| formula | space group | theory | remark | result |
|---|---|---|---|---|
| LuMnSi | Pnma, no. 62 | r2SCAN+rVV10 | - | crystallographic density D$_{x}$ 8.04 g cm⁻³; energy above the lowest-energy combination of other phases -30 meV atom⁻¹; cohesive energy E$_{c}$ 4.95 eV atom⁻¹; electronic DOS g(E$_{F}$) 0.69 per eV per atom |
| Sr$_{3}$Ag$_{7}$Al$_{2}$ | R$\bar{3}$m, no. 166 | DFT-r2SCAN | - | crystallographic density D$_{x}$ 6.66 g cm⁻³ |
| Ca$_{6}$HfSe$_{8}$ | Fm$\bar{3}$m, no. 225 | r2SCAN+rVV10 | - | crystallographic density D$_{x}$ 4.34 g cm⁻³; energy above the lowest-energy combination of other phases 12 meV atom⁻¹; cohesive energy E$_{c}$ 4.94 eV atom⁻¹ |
| La$_{0.34}$Nb$_{0.33}$Ti$_{0.33}$O$_{1.995}$ glass | - | r2SCAN+rVV10 | a learned potential made the glass | dens. 5.080 g cm⁻³; Young's modulus (Y) 85.202 GPa; average cation coordination number 6.278; average distance between bonded atoms 2.179 Å; energy of formation from the elements -3.355 eV atom⁻¹ |
| AgAuIn$_{2}$S$_{4}$ | I$\bar{4}$2m, no. 121 | r2SCAN+rVV10 | - | crystallographic density D$_{x}$ 5.74 g cm⁻³; energy above the lowest-energy combination of other phases 94 meV atom⁻¹; cohesive energy E$_{c}$ 3.52 eV atom⁻¹ |
| Ge$_{7}$S$_{39}$Te$_{54}$ glass | - | r2SCAN+rVV10 | - | dens. 4.516 g cm⁻³; Young's modulus (Y) 17.392 GPa; mean coordination number 2.277; average distance between bonded atoms 2.530 Å |
| ordered Ba$_{0.5}$Sr$_{0.5}$In$_{2}$ | Imm2, no. 44 | DFT-r2SCAN | - | crystallographic density D$_{x}$ 6.05 g cm⁻³; energy above the lowest-energy combination of other phases 18 meV atom⁻¹; cohesive energy E$_{c}$ 2.86 eV atom⁻¹; electronic DOS g(E$_{F}$) 0.19 per eV per atom |
| ordered CdSiAs$_{1.5}$P$_{0.5}$ | C2, no. 5 | DFT-r2SCAN | - | crystallographic density D$_{x}$ 4.80 g cm⁻³; energy above the lowest-energy combination of other phases 3 meV atom⁻¹; cohesive energy E$_{c}$ 3.16 eV atom⁻¹ |
| Sr$_{2}$Nb$_{2}$SiO$_{7}$ | Pca2$_{1}$, no. 29 | DFT-r2SCAN | - | crystallographic density D$_{x}$ 5.15 g cm⁻³; energy above the lowest-energy combination of other phases 22 meV atom⁻¹; cohesive energy E$_{c}$ 6.44 eV atom⁻¹ |
| Te$_{0.8}$As$_{0.2}$ glass | - | r2SCAN+rVV10 | a learned potential made the glass | mass density ρ$_{m}$ 5.64 g cm⁻³ |
| BiScO$_{4}$ | I4$_{1}$md, no. 109 | r2SCAN+rVV10 | - | crystallographic density D$_{x}$ 6.85 g cm⁻³; energy above the lowest-energy combination of other phases 40 meV atom⁻¹; cohesive energy E$_{c}$ 5.21 eV atom⁻¹ |
| Ba3Hg3Bi4 | I-43d | r2SCAN+rVV10 | - | crystallographic density D$_{x}$ 9.21 g cm⁻³; energy above the lowest-energy combination of other phases -10 meV atom⁻¹; cohesive energy E$_{c}$ 2.65 eV atom⁻¹; electronic DOS g(E$_{F}$) 0.03 per eV per atom |
| SrCaCl2F2 | P4/nmm | DFT-r2SCAN | - | crystallographic density D$_{x}$ 3.55 g cm⁻³; energy above the lowest-energy combination of other phases 11 meV atom⁻¹; cohesive energy E$_{c}$ 4.93 eV atom⁻¹ |
| Hf$_{0.44}$Ta$_{0.36}$Ti$_{0.2}$O$_{2.18}$ glass | - | r2SCAN+rVV10 | a learned potential made the glass | dens. 7.722 g cm⁻³; Young's modulus (Y) 123 GPa; average cation coordination number 5.97; average distance between bonded atoms 2.028 Å; energy of formation from the elements -3.36 eV atom⁻¹ |
| Ta$_{0.59}$Y$_{0.27}$Hf$_{0.07}$Zr$_{0.07}$O$_{2.16}$ glass | - | r2SCAN+rVV10 | a learned potential made the glass | dens. 7.473 g cm⁻³; Young's modulus (Y) 109.490 GPa; average cation coordination number 6.300; average distance between bonded atoms 2.111 Å; energy of formation from the elements -3.347 eV atom⁻¹ |
| Ti5Nb2O14 | Cmm2 | r2SCAN+U | - | crystallographic density D$_{x}$ 4.68 g cm⁻³; energy above the lowest-energy combination of other phases 6 meV atom⁻¹ |